MgWSiN4 (R-3) by r2SCAN meta-GGA => cell volume V (hexagonal axes) 1641 Å³, number of formula units Z 18
Pt2CoIn (P4/mmm) by MS1 => cell volume V (4 atoms) 61.10 Å³
ordered BeHgS0.5Te1.5 (Pmm2) by DFT (PBEsol) => cell volume V 204.6 Å³, number of atoms in the cell 8
Pt2SrO4 (I4_1/a) by r2SCAN meta-GGA => cell volume V 374.1 Å³, number of atoms in the cell 28
Na2Ni3O5 (P-1) by r²SCAN+U+rVV10 => cell volume V 189.4 Å³, number of formula units Z 2
Mo2V (Cmcm) by SevenNet-0 (machine-learned potential) (remark: doubtful: it relaxed to a cell whose proportions differ from the given one's by over 8%) => cell volume V 181.3 Å³, number of atoms in the cell 12, volume per atom 15.11 Å³
AuNaH2 (R-3m) by r2SCAN meta-GGA => cell volume V (hexagonal axes, Z = 3) 172.0 Å³, volume per atom 14.33 Å³
1T-NbTe2 (P-3m1) by PBE+D3(BJ) => cell volume V (Z = 1) 75.30 Å³
TlKSi (P-6m2) by DFT (PBEsol) => cell volume V 94.82 Å³, number of atoms in the cell 3
SnTiBa2O6 (P4/mmm) by DFT (PBE) => cell volume V (10 atoms) 137.8 Å³, volume per atom 13.78 Å³
CuFr2Cl5 (P4/mmm) by DFT (PBEsol) => cell volume V (Z = 1) 261.1 Å³
Ba4O3 (P-43m) by DFT (PBEsol) => cell volume V 214.3 Å³, number of formula units Z 1
HfSSe (Cm) by PBE+D3(BJ) => cell volume V (Z = 6) 413.4 Å³
GdRu3Pt3As4 (P-6m2) by PBE+U => cell volume V (11 atoms) 182.1 Å³, volume per atom 16.55 Å³
Nb2TiGe2 (P4/mbm) by PET-OMat-S (machine-learned potential) => cell volume V (10 atoms) 167.0 Å³
Cu2SrSiS4 (I-42m) by r2SCAN meta-GGA => cell volume V 315.5 Å³, number of formula units Z 2
GaCd2NaSe4 (I-42m) by r2SCAN meta-GGA => cell volume V (16 atoms) 444.8 Å³
MoGeSi (I4mm) by PET-OMAD-S (machine-learned potential) => cell volume V (Z = 2) 84.19 Å³, volume per atom 14.03 Å³
HfTa2Si6 (C222) by PET-OMat-S (machine-learned potential) => cell volume V 273.3 Å³, number of atoms in the cell 18, volume per atom 15.19 Å³
Ir2LaB2 (Fddd) by DFT (PBE) => cell volume V 618.8 Å³, number of formula units Z 8
PdLaGeN (P4/nmm) by DFT (PBEsol) => cell volume V (Z = 2) 136.8 Å³
Zn3Ba3SbAs2H3 (R3) by PBEsol+D3(BJ) => cell volume V (hexagonal axes) 713.3 Å³, number of formula units Z 3
NiIn2Co (P4/mmm) by MACE-MPA-0 (machine-learned potential) => cell volume V (4 atoms) 61.75 Å³
TmNa2SbTe4 (P2/m) by r²SCAN+rVV10 => cell volume V 246.1 Å³, number of atoms in the cell 8
HfWO4 (Pnc2) by RPBE => cell volume V (Z = 2) 146.4 Å³
BaMgAl3 (F222) by MS2 => cell volume V 493.9 Å³, number of formula units Z 4, volume per atom 24.69 Å³
TaFeBa2O6 (P4/mmm) by MACE-MPA-0 (machine-learned potential) (remark: not the ground state) => cell volume V (Z = 1) 139.4 Å³
tetragonal LaC2 (I4/mmm) by r2SCAN meta-GGA => cell volume V (Z = 2) 102.5 Å³, volume per atom 17.08 Å³
SnGeSTe (R3m) by DFT (PBEsol) => cell volume V (hexagonal axes) 300.6 Å³, number of formula units Z 3
HfRaSe3 (C2/m) by r2SCAN meta-GGA => cell volume V 596.2 Å³, number of formula units Z 4
CdGaAlTe4 (I-4) by r²SCAN+rVV10 => cell volume V 446.2 Å³, number of atoms in the cell 14, volume per atom 31.87 Å³
Ag5PmBa2S6 (C2/m) by r2SCAN meta-GGA => cell volume V 661.4 Å³, number of atoms in the cell 28